First-principles data

NaNdS2 (R-3m), at 600 K by r²SCAN → median phonon mean free path for heat conduction 8.8 nm, median vg of heat-carrying phonons 2.4 km s⁻¹, median τ of heat-carrying phonons 3.2 ps
LiCuHf2N2Se2 (P2/m) by HSE → cell volume per atom 15.2 Å^3/atom
Be2SeS (P-4m2) by r²SCAN → position of the strongest infrared absorption band 528 cm-1, infrared intensity IIR of the strongest IR-active phonon 1388 km/mol, IR intensity summed over all modes 2139 km/mol, frequency of the highest polar LO mode 624 cm-1
PbAuInO5 (Pna21) by r2SCAN+rVV10 → calculated energy band gap 0.00 eV